When Ge2C3 (Imm2, no. 44) is calculated with GFN1-xTB (tight binding), the unit cell volume (Z = 4) is 230.7 Å³.